| Formula | Symmetry | System | measured | Functional | Remark | CBM depth below vacuum [eV] |
|---|---|---|---|---|---|---|
| Ti₂O(PO₄)₂ | No. 2 | (100) slab, top layer O, then O, from the bulk band edges | - | r2SCAN | - | 5.6 |
| Ag2SnTeS2 | Cmc21 | (100) surface, ending in Ag over S, from the bulk band edges | - | r²SCAN+rVV10 | - | 4.8 |
| BaCdOPo | No. 186 | (112̄0) slab, 4.5 Å thick film | - | HSE06 | - | 2.2 |
| Ba₃SiI₂ | No. 70 | (010) slab, top layer Ba, then BaSiI₂, from the bulk band edges | - | r²SCAN+rVV10 | - | 2.3 |
| MgCdZnSe3 | Imm2 | (010) surface, 6.2 Å film | - | r2SCAN | - | 3.6 |
| Te₂O₃F₂ | No. 2 | (001) slab, top layer F, then OF, from the bulk band edges | - | HSE06 | - | 3.3 |
| SmBS₃ | No. 33 | (110) slab, top layer B, then 2 S, from the bulk band edges | - | HSE06 | 4f levels left out | 3.7 |
| silicon(IV) oxide | No. 122 | (110) slab, top layer O, then Si, from the bulk band edges | SiO2 (amorphous): surface electron affinity = 0.9 eV (300 K, approximate) | HSE06 | - | 3.5 |
| Rb₂Mn₃O₄ | No. 15 | (010) slab, top layer 2 Rb (out of Rb₂Mn₂O₂), then 2 O, Mn₂O₂ (out of Rb₂Mn₂O₂) and Mn, from the bulk band edges | - | HSE06 | The ionisation energy lies outside the usual range, so it may be wrong | -0.4 |
| BiCo₂BP₂O₁₀ | No. 11 | (011) slab, top layer O, then O, O and P, from the bulk band edges | - | HSE06 | - | 4.1 |
| SbAsTe₃ | No. 12 | (100) slab, top layer Te, then AsTe, from the bulk band edges | - | HSE06 | - | 4.3 |
| tolovkite (IrSbS) | P213 | (111) surface, ending in 3 S over Sb, from the bulk band edges | - | r2SCAN | - | 4.5 |